We ran PBEsol on CsRu2P2 (I4/mmm) and found that its D(E) averaged from about 0.4 eV below to about 0.4 eV above EF is 0.491 states/eV per atom, its isotropic shear modulus μ (Hill approximation) is 34.49 GPa, its modulus of elasticity (Hill average) is 85.90 GPa, its elastic stiffness constant C11 is 136.4 GPa, its elastic stiffness constant C12 is 84.09 GPa and its elastic stiffness constant C13 is 22.93 GPa.